Calculated properties

## C9H18AgClN6S3 (space group R3c)
r2SCAN+rVV10 results
theoretical band-gap energy: 3.51 eV

## TiRbIO6 (space group P312, trigonal)
DFT (r2SCAN) results
electron band mass: 0.98 m_e